Simulation summary

Ca₂YGa₄ (Immm, No. 71) | DFT-r2SCAN | reflectance at a wavelength of 450 nm: 45 % | reflectance at a wavelength of 550 nm: 52 % | reflectance at a wavelength of 633 nm: 51 % | reflectance at a wavelength of 650 nm: 51 %
LuSH (P6₃/mmc, No. 194) | DFT-HSE06 | theoretical direct gap E_g,dir: 2.808 eV
CaMn2As2 (P-3m1), +2% biaxial strain in the (0001) plane | DFT-PBEsol (remark: not the ground state) | softest optical mode frequency at q = 0 (negative if unstable): 96.07 cm-1
CsTe₄ (Pbcm, No. 57) | r²SCAN+rVV10 | magnetic moment: 0.00 Bohr magnetons per atom